DFT results

## Lu2 O5 Ti1 in P-1
r²SCAN results
unit cell volume (32 atoms): 395.5 Å³

## V5WFe4 in P4/mmm
r²SCAN results
remark: doubtful
volume of the conventional unit cell: 131.4 Å³
number of formula units Z: 1

## Mo1 O6 W1 in Amm2
optB88-vdW results
unit cell volume: 204.1 Å³
number of formula units Z: 2
volume per atom: 12.76 Å³

## Cu1 H1 S1 in P-3m1
HSE06+D3 results
volume of the unit cell: 83.70 Å³
number of atoms in the cell: 6

## Al1 B1 N1 P1 in P-6m2
PET-OMat-S+D3(BJ) (machine-learned potential) results
conventional cell volume: 57.05 Å³
number of formula units Z: 1

## Mn2CrO6 in P-31m
r²SCAN results
cell volume V (Z = 1): 81.81 Å³
volume per atom: 9.090 Å³

## Cs2 Pd1 Te2 in Immm
r2SCAN+D3(BJ)-ATM results
cell volume V: 382.0 Å³
number of formula units Z: 2
volume per atom: 38.20 Å³

## KAg2VO4 in I-42m
r²SCAN results
cell volume V (Z = 2): 243.0 Å³
volume per atom: 15.19 Å³

## Al1 Ga1 In1 O6 Sc1 in R3
GGA-PBEsol results
volume of the conventional unit cell (hexagonal axes): 318.1 Å³
number of formula units Z: 3

## Cl2 F4 K1 Rb1 Ti1 in Cm
HSE06 results
unit cell volume (Z = 2): 386.1 Å³
volume per atom: 21.45 Å³

## Ag1 As1 Cu2 Se4 in I-42m
r2SCAN+rVV10 results
unit cell volume (16 atoms): 358.7 Å³

## P2 S8 Sr3 in P-3m1
r²SCAN results
cell volume V (Z = 1): 310.8 Å³
volume per atom: 23.91 Å³

## Ag2 As2 Ba1 in I4/mmm
r2SCAN-L results
unit cell volume: 238.2 Å³
number of formula units Z: 2
volume per atom: 23.82 Å³

## F6 Fe1 Mg2 in P4_2/mnm
r2SCAN+U results
unit-cell volume (18 atoms): 203.6 Å³
volume per atom: 11.31 Å³

## Al2 Na2 Po3 Te1 in Fmm2
GGA-PBEsol results
unit cell volume (Z = 4): 949.6 Å³
volume per atom: 29.68 Å³

## Al1 Co2 Ti1 in P4/mmm
MACE-MPA-0 (machine-learned potential) results
volume of the conventional unit cell: 49.81 Å³
number of atoms in the cell: 4
volume per atom: 12.45 Å³

## Hf1 Ni1 Ti1 in Pnma
GGA-PBEsol results
conventional cell volume (12 atoms): 192.9 Å³
volume per atom: 16.07 Å³

## Al2 Au2 Se3 Te1 in C2
LDA results
unit-cell volume: 387.6 Å³
number of formula units Z: 2
volume per atom: 24.23 Å³

## tetragonal HgO
rev-vdW-DF2 results
unit cell volume: 58.24 Å³
number of formula units Z: 2

## Ir1 Ni2 Pt1 in R-3m
r²SCAN results
volume of the conventional unit cell (hexagonal axes): 312.7 Å³
number of formula units Z: 6

## Hf2 Mg1 Ni9 in P4/mmm
GGA-PBEsol results
unit cell volume: 145.5 Å³
number of formula units Z: 1

## O4 Sc1 Sr1 Y1 in Pnma
r2SCAN+rVV10 results
cell volume: 372.7 Å³
number of atoms in the cell: 28
volume per atom: 13.31 Å³

## As1 Ga4 P2 Sb1 in Pm
HSE06 results
unit-cell volume: 183.3 Å³
number of formula units Z: 1

## Co7 Ge1 O48 Sr16 Te8 in P-1
r2SCAN+U results
conventional cell volume (Z = 1): 1021 Å³

## Na2AgBr3 in I4/mmm
PET-OMat-S+D3(BJ) (machine-learned potential) results
unit cell volume (Z = 2): 297.4 Å³
volume per atom: 24.79 Å³

## B4 Ga1 P5 in Cm
GGA-PBE results
cell volume (Z = 2): 265.1 Å³

## As1 Co1 Cs2 I1 in Ima2
LDA results
unit cell volume: 678.9 Å³
number of formula units Z: 4

## Ag1 Br4 In1 in P2_1/c
PBEsol+D3(BJ) results
cell volume V: 325.7 Å³
number of atoms in the cell: 12

## Cl4 Fr2 Ge1 in I4/mmm
r2SCAN+rVV10 results
unit cell volume: 479.2 Å³
number of atoms in the cell: 14

## Ta2Ti5 in I4/mmm
rMS-RPBEl results
volume of the unit cell: 245.1 Å³
number of formula units Z: 2

## O4 Si1 Ti1 in P-6m2
SevenNet-l3i5+D3(BJ) (machine-learned potential) results
unit cell volume: 249.8 Å³
number of formula units Z: 2

## Sn2GeSi in P-6m2
HSE06 results
unit cell volume: 223.0 Å³
number of formula units Z: 2